Formula; Symmetry; Method; Remark; Result
Ho3Fe11B4; P6/mmm; r²SCAN; "4f moments left out; the magnetic order is undecided"; net magnetic moment 12.50 μB/formula unit
Cs2NpB2O7; No. 15; r²SCAN; -; total magnetic moment 1.00 μB per formula unit
P2Te3O14; No. 166; r2SCAN+D4; -; total spin moment 0.00 μB/formula unit
LiCu2Sn; No. 225; r²SCAN; -; magnetic moment 0.00 μB per formula unit
LaOsTcO6; No. 149; r2SCAN+rVV10; -; net magnetic moment 0.00 μB/formula unit
CuMoO3; No. 1; r²SCAN; -; magnetic moment 0.00 μB per formula unit
LiYMgMoO6; No. 4; r²SCAN; -; net magnetic moment 0.00 μB/formula unit
CsRb3InHf2ZrSbO12; No. 156; GGA-PBEsol; -; net moment per formula unit 0.00 μB